DFT results

As measured, undoped Sb2S3 (Pnma) has a band gap of 1.78 eV (298 K, direct). According to MGGAC, Ge on the S site (2-fold site) in stibnite diantimony trisulfide in Pnma, orthorhombic (site fraction 1/24) has a computed largest eigenvalue gap in the neighborhood of the Fermi level of 1.270 eV and a computed gap between the highest occupied and lowest unoccupied levels of 1.270 eV.

At the r²SCAN level, HoZnIn in P63/mmc shows a dip position in the reflection spectrum of 510 nm and a reflectance at the dip of 41 %.

According to r²SCAN, CsNaReH9 in Pnma has an energy above the hull (EAH) of 0.0 meV/atom, a cohesive energy of 2.84 eV per atom, a density of 4.07 g/cm^3 and an E_form (SOC) of -0.304 eV per atom.

At the r²SCAN level, MgRhSi2 in Cmcm, orthorhombic shows a per-atom electron population of the occupied Rh(4d) states of 8.5, a centre of gravity of the occupied Rh 4d states with respect to the Fermi energy of -3.71 eV, a per-atom electron population of the occupied Si(3p) states of 3.0 and a centre of gravity of the occupied Si 3p states with respect to the Fermi energy of -4.14 eV.

At the HSE06 with spin–orbit coupling level, ZnGaAlTe3Se in P1, triclinic shows a Seebeck coefficient along the most conductive principal axis at 900 K without doping of -81 μV K⁻¹, an undoped Seebeck coefficient along the second-best conducting direction at 900 K of -117 μV K⁻¹ and a thermopower S at 900 K (undoped, direction of third-highest electrical conductivity) of -484 μV K⁻¹.

According to r²SCAN, Sc6As2Te3S in C2/m, monoclinic has a lightness in the CIE L*a*b* color space of 63, an a* (CIELAB colour) of 4, a b* coordinate in CIELAB colour space of 3 and a chroma (C*ab) of 4.

At the DFT-LDA level, Na2SnZrSe2S2 in P2/m, monoclinic shows a maximum phonon frequency at Γ (simulation cell) of 275.2 1/cm.

According to HSE, MnPdPt2O6 in Cmmm, orthorhombic (temperature: 300) (remark: without scattering by spins) has a BTE-calculated κ_latt in the direction of easiest heat flow at 300 K (DFT-HSE06) of 44.02 W/(m K), an isotopically pure mean κL at 300 K (HSE06, BTE) of 32.04 W/(m K), an a-axis lattice thermal conductivity at 300 K (BTE, HSE06) of 29.63 W/(m K), a b-axis lattice thermal conductivity at 300 K (HSE06, phonon BTE) of 20.54 W/(m K) and a lattice part of the thermal conductivity parallel to c at 300 K (Boltzmann transport theory, HSE06 hybrid DFT) of 44.02 W/(m K).